Within r2SCAN, InPd₃Sr₄ in Pmm2, orthorhombic is found to have an EFG tensor eigenvalue V_zz for In of 8.73 ×10²¹ V/m², an EFG asymmetry parameter η at the In site of 0.24, an unsigned quadrupole coupling constant (QCC) of In of 163 MHz and a highest nuclear quadrupole resonance frequency of indium of 27.0 MHz.
Sc₈C₃O₄N in R3̄m, rhombohedral was studied in r2SCAN, where its occupation n_2p per N atom equals 4.3 and its occupied N 2p band centre relative to E_F equals -4.02 eV.
NaH₃N₃C₃O₃Cl in R3m, rhombohedral (-2.25% biaxial (0001) strain at constant perpendicular cell length) was studied in evGW@r²SCAN (remark: doubtful: the step to a band edge, which was taken from another method's bands, may not hold here), where its computed minimum direct band gap equals 9.542 eV.
Within r²SCAN+U, SrMgNiP₂O₈ in P1̄, triclinic (absolute temperature 300 K) is found to have a frequency below which phonons contribute 50% of κ_L of 60 cm-1 and a frequency below which phonons contribute 90% of κ_L of 168 cm-1.
IrK₃Rb₂O₆ in C2/m, monoclinic was studied in r2SCAN, where its asymptotic Curie temperature equals 42 K.
Within r²SCAN+rVV10, Tl₂TeI₂Br₄ in I4/m, tetragonal is found to have an EFG tensor eigenvalue V_zz for Tl of -0.90 ×10²¹ V/m², an EFG asymmetry parameter η at the Tl site of 0.00, an EFG tensor eigenvalue V_zz for Te of -10.2 ×10²¹ V/m², an EFG asymmetry parameter η at the Te site of 0.00, an EFG tensor eigenvalue V_zz for I of 49.3 ×10²¹ V/m² and an EFG asymmetry parameter η at the I site of 0.00.
Within PBEsol, CrHf₄ in I4/m, tetragonal (6 GPa) is found to have a min. optical phonon freq. at Γ (imag. as negative) of 37.59 cm-1.
Within r2SCAN, Ga₂Co₅Y₂ in R3̄m, rhombohedral is found to have a shear elastic modulus of 55.6 GPa, a Young modulus of 145 GPa, a transverse contraction ratio of 0.30, a crystal density of 7.51 g/cm³, an inverse volume compressibility of 121 GPa and an A^U of 0.36.